Computed values

| crystal | symmetry | theory | remark | result |
|---|---|---|---|---|
| ZnSi3 | P-6m2 | BEEF-vdW | - | unit cell volume (4 atoms) 59.23 Å³ |
| NaNi4H8 | C2/m, no. 12 | r²SCAN | - | unit cell volume 244.9 Å³; number of formula units Z 2 |
| WSTe | R3m | r²SCAN+D3(BJ) | - | unit cell volume (hexagonal axes) 192.4 Å³; number of atoms in the cell 9 |
| MgZn3O4 | P3m1 | PET-MAD-S 1.6 (machine-learned potential) | - | unit cell volume 188.8 Å³; number of formula units Z 2; volume per atom 11.80 Å³ |
| HfZr3Nb2V2N8 | P1, no. 1 | MACE-MPA-0 (machine-learned potential) | - | unit cell volume 178.7 Å³; number of formula units Z 1 |
| Hf3SbN | Cmcm, no. 63 | r²SCAN | - | unit cell volume 349.4 Å³; number of atoms in the cell 20; volume per atom 17.47 Å³ |
| ordered Hf0.4Zr0.4Ti0.2Se2 | R-3m, no. 166 | SevenNet-l3i5 (machine-learned potential) | doubtful: it relaxed to a cell whose proportions differ from the given one's by over 8% | unit cell volume (hexagonal axes) 1004 Å³; number of atoms in the cell 45 |
| CoPt3Mn4 | C2/m, no. 12 | r²SCAN | not the ground state | unit cell volume (16 atoms) 233.0 Å³ |
| LiPdPb4 | I4/mcm | r²SCAN+rVV10 | - | unit cell volume (Z = 4) 584.2 Å³ |
| AuPF6 | C2/c | SevenNet-0 (machine-learned potential) | doubtful: it relaxed to a cell whose proportions differ from the given one's by over 8% | unit cell volume (32 atoms) 560.3 Å³ |
| Co2Pt2PdNi | P4mm | PBEsol | - | unit cell volume 76.89 Å³; number of atoms in the cell 6; volume per atom 12.82 Å³ |
| BaIrN | P63/mmc, no. 194 | r²SCAN+rVV10 | - | unit cell volume (6 atoms) 154.5 Å³; volume per atom 25.75 Å³ |